Computed values

Calculations on YNi3B2 in P6/mmm with r2SCAN+rVV10 yield a unit cell volume (Z = 1) of 65.70 Å³. With r2SCAN, we obtain for CaYIn4 in Pmmm a unit cell volume of 155.2 Å³, a number of formula units Z of 1 and a volume per atom of 25.87 Å³. Calculations on SrPbF4 in P4/mmm with PW91 yield a unit cell volume of 103.3 Å³, a number of atoms in the cell of 6 and a volume per atom of 17.22 Å³. With r2SCAN+rVV10, we obtain for AgIO4 in I4_1/a a unit cell volume (24 atoms) of 331.4 Å³. Calculations on Tl3PS4 in Pnma with MS2 yield a unit cell volume of 870.4 Å³, a number of atoms in the cell of 32 and a volume per atom of 27.20 Å³. With r2SCAN+rVV10, we obtain for Sr2VO4F in P21/c a unit cell volume (Z = 4) of 470.7 Å³ and a volume per atom of 14.71 Å³. With r2SCAN, we obtain for YAl2Si2 in P-3m1 a unit cell volume of 100.1 Å³ and a number of atoms in the cell of 5. Calculations on MgPd14Ag in Amm2 with r2SCAN yield a unit cell volume (32 atoms) of 484.5 Å³ and a volume per atom of 15.14 Å³. With PBEsol, we obtain for Na6PBi in R-3m a unit cell volume (hexagonal axes, 24 atoms) of 580.3 Å³. With r2SCAN, we obtain for Cu4TiTe4 in P-43m a unit cell volume (Z = 1) of 214.2 Å³. With r2SCAN, we obtain for Er4WN4 in P4/nmm a unit cell volume of 512.3 Å³ and a number of atoms in the cell of 36. With LDA, we obtain for huanzalaite (MgWO4) a unit cell volume (12 atoms) of 127.6 Å³. With PET-OMat-S (machine-learned potential), we obtain for CaGa2Al2 in P4/nmm a unit cell volume of 206.1 Å³ and a number of formula units Z of 2. Calculations on Cs2RbTlF4 in P2/m with vdW-DF2 yield a unit cell volume (8 atoms) of 208.9 Å³ and a volume per atom of 26.11 Å³. With r2SCAN, we obtain for α-BaZr(PO4)2 in C2/m a unit cell volume of 360.5 Å³ and a number of atoms in the cell of 24. Calculations on SnTi3S8 in C2/m with r2SCAN+D3(BJ) yield a unit cell volume of 485.1 Å³ and a number of atoms in the cell of 24. With AM05, we obtain for CdS in R3m a unit cell volume (hexagonal axes, 18 atoms) of 450.9 Å³. Calculations on MnRhCoGe in F-43m with MACE-MPA-0 (machine-learned potential) yield a unit cell volume of 209.7 Å³ and a number of formula units Z of 4. With PBE+D3(BJ), we obtain for Sb2Se3 in Pnma a unit cell volume (20 atoms) of 528.5 Å³ and a volume per atom of 26.42 Å³. With r2SCAN+D3(BJ), we obtain for Hf2TiTe6 in P-3m1 a unit cell volume of 265.1 Å³, a number of formula units Z of 1 and a volume per atom of 29.45 Å³. With PBEsol, we obtain for Cd5HgZn2S8 in P3m1 a unit cell volume (16 atoms) of 374.1 Å³. With PET-OMat-S+D3(BJ) (machine-learned potential), we obtain for Cs4Ca4AsPSb2 in Aem2 a unit cell volume of 1846 Å³, a number of atoms in the cell of 48 and a volume per atom of 38.46 Å³. Calculations on InAlO in R-3m with r2SCAN yield a unit cell volume (hexagonal axes, Z = 6) of 297.2 Å³. With r2SCAN+rVV10, we obtain for MgCN2 in I-42d a unit cell volume (16 atoms) of 121.3 Å³.